Task: estimate the r²SCAN+rVV10 result for BaSrS2 [P4/mmm].
Answer: Ba 5p orbital occupancy per atom 6.0, normalized first moment of the occupied Ba 5p projected density of states about the VBM -11.24 eV, S 3p orbital occupancy per atom 5.5 and normalized first moment of the occupied S 3p projected density of states about the VBM -0.95 eV

Q: What does r²SCAN+rVV10 give for Pr2OS2 [P2_1/c]?
A: The volume is 21.9 Å3/atom.

Task: estimate the r²SCAN+rVV10 result for TaNiB [Cmcm] (at 4 GPa).
Answer: average DOS within approximately ±0.2 eV of the Fermi level 0.317 states/eV per atom

Q: What does r²SCAN+rVV10 give for the (0 1 0) facet of Cu2MgSiSe3S [Cm]?
A: The γ_surf is 0.75 J/m2.